P3121 AlAsO4(01-12) on R-3c Al2O3(01-12) by r²SCAN+rVV10 with HSE06 band edges => ΔEv (AlAsO4 relative to Al2O3) -0.482 eV, ΔEc (AlAsO4 relative to Al2O3) -2.45 eV
Pa-3 RuTe2(100) on I-4 ZnIn2Te4(100) by r²SCAN+rVV10 with HSE06 band edges => ΔEv (RuTe2 relative to ZnIn2Te4) -0.342 eV, ΔEc (RuTe2 relative to ZnIn2Te4) -1.09 eV